Calculated properties

r²SCAN+rVV10 predicts that a Fe(110)/KTaO₃(110) stack (remark: this method failed a lab check: a work of adhesion's change between two substrates) has a W_sep of 1.56 J m-2, a work of adhesion (capped at twice the metal surface energy) of 1.56 J m-2 and a contact angle (CA) of 117 degrees.
r²SCAN+rVV10 gives Hf₃AlN(010) deposited on YSi(111) a W_sep of 3.09 J m-2, a shortest distance across the interface of 2.62 Å and a Φ(film) − Φ(substrate) of 0.457 eV.
r²SCAN+rVV10 predicts that PbSb₂O₆(112̄0) deposited on MnO₂(101) has a W_sep of 1.07 J m-2, a shortest distance across the interface of 1.89 Å and an interface dipole barrier of -0.16 eV.
r²SCAN+rVV10 gives Ni₃Sn₄(001) deposited on SrNb₂O₆(011) (remark: this method failed a lab check: work of separation) a W_sep of 0.71 J m-2.
r²SCAN+rVV10 predicts that Pbam PbZrO3(001) on P-4m2 AlGaAs2(100) [zincblende (110)] has a W_sep of 1.25 J m-2, a shortest distance across the interface of 1.78 Å and an interface dipole barrier of -2.16 eV.
r²SCAN+rVV10 gives Bi₂O₂S(011) deposited on tetragonal PbTiO₃(100) a W_sep of 0.98 J m-2, a shortest distance across the interface of 1.89 Å and an interface dipole barrier of -0.97 eV.
r²SCAN+rVV10 predicts that BP(110) deposited on Y₂SiO₅(201̄) has a W_sep of 1.29 J m-2, a shortest distance across the interface of 1.49 Å and an interface dipole barrier of 1.77 eV.
r²SCAN+rVV10 gives TiGe₂(111) deposited on LaGa₂(101̄1) a W_sep of 1.87 J m-2, a shortest distance across the interface of 2.48 Å and a Φ(film) − Φ(substrate) of 0.770 eV.
r²SCAN+rVV10 predicts that Ru₅Si₃(010) deposited on BiNbO₄(100) (remark: this method failed a lab check: work of separation) has a W_sep of 1.91 J m-2.
r²SCAN+rVV10 gives WN(101̄0) deposited on BaSi₂O₅(100) (remark: this method failed a lab check: work of separation) a W_sep of 0.37 J m-2.
r²SCAN+rVV10 gives Zr₂InN(0001) deposited on Ni(111) a W_sep of 5.12 J m-2, a shortest distance across the interface of 2.44 Å and a Φ(film) − Φ(substrate) of -0.437 eV.
r²SCAN+rVV10 predicts that NbSe₂(0001) deposited on Ag(111) has a W_sep of 1.22 J m-2, a shortest distance across the interface of 2.64 Å and a Φ(film) − Φ(substrate) of 1.30 eV.
r²SCAN+rVV10 gives P63/mmc Er(10-10) on P42/mnm TaO2(110) a W_sep of 3.07 J m-2, a shortest distance across the interface of 2.23 Å and a Φ(film) − Φ(substrate) of 0.0831 eV.
r²SCAN+rVV10 gives AuSn(101̄0) deposited on CaS(100) (remark: this method failed a lab check: work of separation) a W_sep of 0.455 J m-2.